Simulation summary

r2SCAN+SOC predicts that Ni5Zn in Cmmm has a magnetocrystalline anisotropy energy per unit volume of 0.15 MJ/m³, an E_MCA of 0.013 meV per magnetic atom, a magnetocrystalline anisotropy field μ₀H_A of 0.78 T, a hardness parameter κ of 0.88, a theoretical maximum energy product of 50 kJ/m³ and a spin-only magnetisation of 0.50 T. r2SCAN+SOC predicts that Ni4Rh5 in I4/mmm has a magnetocrystalline anisotropy energy per unit volume of -0.89 MJ/m³, an E_MCA of -0.070 meV per magnetic atom and a spin-only magnetisation of 0.77 T. r2SCAN+SOC gives Ba2 Mn1 O7 Si2 in C2/c a magnetocrystalline anisotropy energy per unit volume of 0.016 MJ/m³ and an E_MCA of 0.018 meV per magnetic atom. r2SCAN+SOC predicts that Co1 Fe5 in C2/m has a magnetocrystalline anisotropy energy per unit volume of 0.13 MJ/m³, an E_MCA of 0.0093 meV per magnetic atom, a magnetocrystalline anisotropy field μ₀H_A of 0.13 T, a hardness parameter κ of 0.16, a theoretical maximum energy product of 246 kJ/m³ and a spin-only magnetisation of 2.52 T. r2SCAN+SOC predicts that Br5 Cs1 Mn1 Tl2 in I4/mcm has a magnetocrystalline anisotropy energy per unit volume of -0.044 MJ/m³ and an E_MCA of -0.082 meV per magnetic atom. r2SCAN+SOC predicts that Br12 Ca5 Mn1 in C2/m has a magnetocrystalline anisotropy energy per unit volume of 0.0030 MJ/m³, an E_MCA of 0.011 meV per magnetic atom and a spin-only magnetisation of 0.10 T. r2SCAN+SOC gives Au1 Ni1 V2 in P4/mmm a magnetocrystalline anisotropy energy per unit volume of -1.35 MJ/m³ and an E_MCA of -0.23 meV per magnetic atom. r2SCAN+SOC gives Cr1 Fe2 V3 in Cmmm a magnetocrystalline anisotropy energy per unit volume of 0.039 MJ/m³, an E_MCA of 0.0031 meV per magnetic atom and a spin-only magnetisation of 0.18 T. r2SCAN+SOC predicts that Mg1 Mn1 S4 Zn2 in I-42m has a magnetocrystalline anisotropy energy per unit volume of 0.025 MJ/m³ and an E_MCA of 0.026 meV per magnetic atom. r2SCAN+SOC gives Fe2NiB2 in P4/mbm a magnetocrystalline anisotropy energy per unit volume of -0.51 MJ/m³, an E_MCA of -0.045 meV per magnetic atom and a spin-only magnetisation of 1.34 T. r2SCAN+SOC predicts that CuCrZrS4 in Cm has a magnetocrystalline anisotropy energy per unit volume of 0.042 MJ/m³ and an E_MCA of 0.036 meV per magnetic atom. r2SCAN+SOC gives Fe4Co8Ga3Si in R-3m a magnetocrystalline anisotropy energy per unit volume of -0.041 MJ/m³, an E_MCA of -0.0038 meV per magnetic atom and a spin-only magnetisation of 1.37 T.